r2SCAN meta-GGA run on Y3Mg3Pt2Ga (space group No. 189) finished: color coordinate L* = 81, redness (a*) = -3, CIELAB yellow-blue coordinate b* = 4, C*ab = 5
r2SCAN meta-GGA run on BeZrTe (space group No. 164) finished: calculated density = 5.86 g cm⁻³, energy relative to competing phases = 231 meV/atom, density of states at the Fermi level = 0.75 per eV per atom
r2SCAN and r2SCAN+rVV10 run on Tl2CdGeTe4 (space group No. 121) finished: static dielectric constant κ = 26.2
r2SCAN+U run on Mg30FeAlO32 (space group No. 123) finished: saturation magnetization = 0.059 T